{"formula": "cubic Nb3AsN", "sg": "Pm-3m", "xc": "rMS-RPBEl", "formation energy [eV/atom]": -0.5}
{"formula": "SrIn4", "sg": "I4/mmm", "xc": "DFT (r2SCAN)", "real part of the dielectric constant at a wavelength of 633 nm": -0.24, "imaginary part of the dielectric function at 633 nm": 28}
{"formula": "orthorhombic NiMg2Ba", "sg": "Cmcm", "xc": "DFT (r2SCAN)", "atomic volume [A^3/atom]": 26}
{"formula": "Cs2UIBr5", "sg": "I4mm", "xc": "r²SCAN+U", "300 K effective density of valence-band states NV [per cm³]": 1.4e+20, "valence-band separation Ev1 − Ev2 within the VBM spin channel [eV]": 0.00, "E_VBM − E_VBM(opposite spin) [eV]": 0.50}
{"formula": "PdPtSb4", "sg": "P21/c", "xc": "DFT (r2SCAN)", "occupation n_4d per Pd atom": 9.2, "occupied Pd 4d band center relative to the Fermi level [eV]": -3.82, "occupation n_5d per Pt atom": 8.9, "occupied Pt 5d band center relative to the Fermi level [eV]": -3.97, "occupation n_5s per Sb atom": 1.7, "occupied Sb 5s band center relative to the Fermi level [eV]": -9.34}
{"formula": "melilite-type CdBa2Ge2O7", "xc": "hybrid DFT (HSE06)", "calculated Eg [eV]": 4.6}
{"formula": "trigonal Pt2Rh7", "sg": "P-31m", "xc": "DFT (r2SCAN)", "elastic stiffness C11 [GPa]": 495, "elastic stiffness C12 [GPa]": 185, "elastic stiffness C13 [GPa]": 164, "elastic stiffness C33 [GPa]": 511, "elastic stiffness C44 [GPa]": 131, "elastic stiffness C15 [GPa]": 29.9}
{"formula": "CrB-type GaSc", "xc": "DFT (r2SCAN)", "vibrational free energy at 50 K [meV per atom]": 31, "vibrational free energy at 100 K [meV per atom]": 28, "vibrational free energy at 200 K [meV per atom]": 10, "vibrational free energy at 298 K [meV per atom]": -19, "vibrational free energy at 600 K [meV per atom]": -149, "vibrational free energy at 1000 K [meV per atom]": -382}
{"formula": "HoMoB4", "sg": "Pbam", "case": "Ho vacancy, in the growth that favours it most", "xc": "r²SCAN with HSE06 band edges", "remark": "further charges may be stable", "defect formation energy at the valence band maximum (q = -2) [eV]": 4.60, "defect formation energy at the valence band maximum (q = -3) [eV]": 5.08}
{"formula": "monoclinic Ta2PtTe6", "sg": "C2/m", "case": "using the PtV2Te6 cell parameters", "xc": "HSE06+D3(BJ)", "electronic density of states near the Fermi level (within about 0.2 eV) [states/eV per atom]": 0.330}
{"formula": "triclinic CuZn2P2O8", "sg": "P-1", "xc": "r²SCAN shifted to the HSE06 gap", "n(589 nm) at 19° from c": 1.67, "refractive index at 589 nm for light polarized at 24° to b": 1.76, "589 nm refractive index along an indicatrix axis inclined at 38° to a": 1.80}
{"formula": "Ba2H3Br", "sg": "P-3m1", "case": "electrons", "xc": "HSE06 with spin–orbit coupling", "thermoelectric power at 900 K and a carrier density of 1e+18 cm⁻³ [μV/K]": -690, "thermoelectric power at 900 K and a carrier density of 1e+19 cm⁻³ [μV/K]": -492, "thermoelectric power at 900 K and a carrier density of 1e+20 cm⁻³ [μV/K]": -299, "thermoelectric power at 900 K and a carrier density of 1e+21 cm⁻³ [μV/K]": -140}
{"formula": "amorphous ZrAlO (atomic ratio Zr:Al:O = 18.2:18.2:63.6)", "case": "Cl interstitial defect (Cl_i), site-averaged, electron reservoir at the VBM and atomic reservoir of Cl2 molecules", "xc": "hybrid DFT (HSE06)", "remark": "this method failed its lab check; a learned potential made the glass", "formation energy for q = +1 [eV]": 0.17, "formation energy for q = 0 [eV]": 2.23, "formation energy for q = -1 [eV]": 3.38}
{"formula": "monoclinic Ni2Ca3Si4", "sg": "C2/m", "xc": "DFT (r2SCAN)", "mean Ca Bader volume [Å3]": 13.9, "mean Ni Bader volume [Å3]": 20.8, "mean Si Bader volume [Å3]": 23.5}
{"formula": "Cs4TlSbCl12", "sg": "I41/amd", "case": "(112) surface, ending in Cs2Cl6 over TlSb, from the bulk band edges", "xc": "r²SCAN+rVV10", "surface ionisation energy [eV]": 6.5}
{"formula": "CdSiN2", "sg": "I-42d", "case": "-0.75% biaxial strain in the (001) plane", "xc": "PBEsol on HSE06 bands with spin–orbit coupling", "isotropic average of the electron mobility at T = 300 K [cm²/(V s)]": 240.5, "electron mobility (strain-plane average, 300 K) [cm²/(V s)]": 259.0, "electron drift mobility at 300 K, perpendicular to the strain plane [cm²/(V s)]": 203.6, "μp at 300 K (isotropic average) [cm²/(V s)]": 38.51, "average μh in the strain plane at 300 K [cm²/(V s)]": 42.81, "μh,⊥ (⊥ to strained plane, T = 300 K) [cm²/(V s)]": 29.89}
{"formula": "tetragonal Al3AgAs2Te2", "sg": "P-4m2", "case": "Si dopant on an Al site (Si_Al), defect at 1d (0, 0, 0.5), synthesis conditions under which it forms most readily", "xc": "r²SCAN+rVV10 with HSE06 band edges", "defect formation energy at the valence band maximum (q = +1) [eV]": 0.11, "defect formation energy at the valence band maximum (q = -1) [eV]": 2.55}
{"formula": "tetragonal Ru2GdSiP", "sg": "I4mm", "xc": "DFT (r2SCAN)", "occupation n_3p per Si atom": 2.7, "occupied Si 3p band center relative to the Fermi level [eV]": -3.96, "occupation n_3p per P atom": 3.4, "occupied P 3p band center relative to the Fermi level [eV]": -4.98}
{"formula": "monoclinic NbCrS5", "sg": "P2_1/m", "xc": "r²SCAN+rVV10", "G [GPa]": 29.5, "elastic modulus [GPa]": 72.0, "Poisson's coefficient ν": 0.22, "crystallographic density Dx [g/cm^3]": 3.86, "hydrostatic bulk modulus [GPa]": 38.1, "universal elastic anisotropy index": 1.6}
{"formula": "Cu2ZrTe2S", "sg": "C2/m", "xc": "DFT (r2SCAN)", "hull distance [meV per atom]": 9, "cohesive energy [eV/atom]": 4.26, "crystallographic density Dx [g/cm^3]": 5.94, "energy of formation including the spin-orbit interaction [eV/atom]": -0.758}
{"formula": "trigonal InZn2Au2Ba", "sg": "P-3m1", "xc": "DFT (r2SCAN)", "unscreened plasma frequency [eV]": 5.43, "RMS Fermi velocity [×10⁵ m/s]": 7.87, "ρ0λ product [×10⁻¹⁶ Ω m²]": 15.3, "ħω_p,min [eV]": 1.46, "plasma frequency along the direction where it is highest [eV]": 6.57, "product of bulk resistivity and mean free path (ρ0λ) along the optimal axis [×10⁻¹⁶ Ω m²]": 10.7}
{"formula": "orthorhombic AgInTe2 (silver indium ditelluride)", "sg": "Pna2_1", "case": "hole-type charge carriers", "xc": "r²SCAN with spin–orbit coupling", "remark": "The undoped crystal's own electrons and holes change the coefficient by 10 μV/K or more up to 10¹⁸ per cm³ at 600 K and up to 10¹⁹ at 900 K, and the second set's often at heavier doping and lower temperature too. Those values, of which some even have their sign reversed, hang on the gap, and on giving electrons and holes the same relaxation time. r2SCAN usually makes a gap too narrow. HSE06 gives these bands a gap of 0.85 eV", "maximum S²σ/τ at 300 K [×10¹⁰ W/(m K² s)]": 4.5, "maximum S²σ/τ at 600 K [×10¹⁰ W/(m K² s)]": 13, "maximum S²σ/τ at 900 K [×10¹⁰ W/(m K² s)]": 21}
{"formula": "cristobalite-type BAsO4", "sg": "I-4", "xc": "r²SCAN+rVV10", "calculated minimum direct band gap [eV]": 5.94}
{"formula": "tetragonal CuAg2SiTe4", "sg": "I-42m", "case": "+1% [001] uniaxial strain", "xc": "DFT (PBEsol)", "electronic density of states near the Fermi level (within about 0.2 eV) [states/eV per atom]": 0.456, "energy difference ΔE with respect to the unstrained lattice [meV per atom]": 0.210, "axial stress under uniaxial loading (tensile positive) [GPa]": 0.331}
{"formula": "trigonal CuInP2Se6 (copper indium phosphorus selenide)", "sg": "P-31c", "case": "hole-type charge carriers", "xc": "r²SCAN with spin–orbit coupling", "remark": "The undoped crystal's own electrons and holes change the coefficient by 10 μV/K or more up to 10¹⁹ per cm³ at 600 K and up to 10²⁰ at 900 K, and the second set's often at heavier doping and lower temperature too. Those values, of which some even have their sign reversed, hang on the gap, and on giving electrons and holes the same relaxation time. r2SCAN usually makes a gap too narrow", "thermoelectric power at 300 K and a carrier density of 1e+18 cm⁻³ [μV/K]": 702, "thermoelectric power at 300 K and a carrier density of 1e+19 cm⁻³ [μV/K]": 504, "thermoelectric power at 300 K and a carrier density of 1e+20 cm⁻³ [μV/K]": 309, "thermoelectric power at 300 K and a carrier density of 1e+21 cm⁻³ [μV/K]": 124}
{"formula": "tetragonal Ga4AgPd3Sr2", "sg": "P-4m2", "xc": "DFT (r2SCAN)", "density of states at the Fermi energy [per eV per atom]": 0.49}
{"formula": "tetragonal InMnTi2", "sg": "P4/mmm", "xc": "MACE-MPA-0 (machine-learned potential)", "remark": "doubtful: it relaxed to a cell whose proportions differ from the given one's by over 8%", "polycrystalline shear modulus in the Voigt-Reuss-Hill approximation [GPa]": 32.27, "Young's modulus (Voigt–Reuss–Hill average) [GPa]": 87.53, "elastic modulus C11 [GPa]": 193.7, "elastic modulus C12 [GPa]": 37.40, "elastic modulus C13 [GPa]": 89.19, "elastic modulus C33 [GPa]": 107.8}
{"formula": "rhombohedral NbNaN2", "sg": "R-3m", "xc": "DFT (r2SCAN)", "energy spacing of the two uppermost valence bands [eV]": 0.00}
{"formula": "tetragonal Sr4GeTe5", "sg": "I4/mmm", "xc": "PET-OMat-S (machine-learned potential)", "lowest optical-branch frequency at the BZ center (negative for an imaginary mode) [1/cm]": -124.0}
{"formula": "monoclinic TiCu2S3", "sg": "C2/m", "case": "electron carriers", "xc": "r²SCAN with spin–orbit coupling", "remark": "The undoped crystal's own electrons and holes change the coefficient by 10 μV/K or more up to 10¹⁹ per cm³ at 600 K and up to 10²⁰ at 900 K, and the second set's often at heavier doping and lower temperature too. Those values, of which some even have their sign reversed, hang on the gap, and on giving electrons and holes the same relaxation time. r2SCAN usually makes a gap too narrow", "maximum S²σ/τ at 300 K [×10¹⁰ W/(m K² s)]": 10, "maximum S²σ/τ at 600 K [×10¹⁰ W/(m K² s)]": 18, "maximum S²σ/τ at 900 K [×10¹⁰ W/(m K² s)]": 20}
{"formula": "Cu3P4S3Br3", "sg": "Pnma", "xc": "DFT (r2SCAN)", "m*h,a [m₀]": 0.77, "mh* along b [m₀]": 1.6, "hole effective mass along c [m₀]": 2.3}
{"formula": "orthorhombic Ga2Cu5Pt", "sg": "Pbam", "xc": "DFT (r2SCAN)", "worst-axis ρ0λ [×10⁻¹⁶ Ω m²]": 11.7}